DFT (LDA) predicts that the Bi_Nb defect (next to 3 S and 3 Se) in Nb2S7SeSn2 [P3m1, no. 156] (1/6 substitution) has a density of states within about 0.4 eV of the Fermi level of 0.353 states/eV per atom.
SG4 predicts that HgIn4Se3 [P2/c, no. 13] (in the unit cell of In4HgTe3) has a density of states within about 0.4 eV of the Fermi level of 0.359 states/eV per atom.
DFT-HSE06 gives Zn substituting for Ga in Ca4Ag2InGa [R-3m] (1 in 4) a density of states within about 0.4 eV of the Fermi level of 0.519 states/eV per atom.
DFT-PBEsol predicts that the neutral Ta_Ti defect (next to 6 Ta, 4 Ti and 4 W) in Ta5Ti5W2 [C2/m, no. 12] (calculated in a cell of 36 atoms) has a density of states within about 0.4 eV of the Fermi level of 1.349 states/eV per atom.
DFT-PBEsol gives NaCuNiSe2 [Cm] a density of states within about 0.4 eV of the Fermi level of 0.753 states/eV per atom.
LAK gives BC3Mn8 [P422, no. 89] a density of states within about 0.4 eV of the Fermi level of 1.106 states/eV per atom.
r2SCAN+SOC predicts that Au6Hg2Pt3Zn [Cmm2, no. 35] (+2% biaxial strain parallel to (100), zero out-of-plane strain) has a density of states within about 0.4 eV of the Fermi level of 0.329 states/eV per atom.
DFT-HSE06 predicts that GaS4V2 [I4_1/amd, no. 141] (-1% strain applied along the [110] axis) (remark: doubtful: the run may have ended in a false, metastable or unconverged electronic or spin state) has a density of states within about 0.4 eV of the Fermi level of 0.162 states/eV per atom.
DFT-HSE06 predicts that the neutral Rh_Ru defect in PtRh2Ru [I-4m2, no. 119] (calculated in a cell of 32 atoms) has a density of states within about 0.4 eV of the Fermi level of 0.910 states/eV per atom.
MGGAC gives the neutral Sr_Pt defect in CoNPtSr2 [P4/mmm, no. 123] (calculated in a cell of 30 atoms) a density of states within about 0.4 eV of the Fermi level of 0.404 states/eV per atom.
DFT-r2SCAN gives MoSi6TaW [I4mm, no. 107] a density of states within about 0.4 eV of the Fermi level of 0.192 states/eV per atom.
DFT (LDA) gives CoNi2PtSi4 [Fmm2, no. 42] (I4mm ordering, 100% unlike pairs) a density of states within about 0.4 eV of the Fermi level of 0.410 states/eV per atom.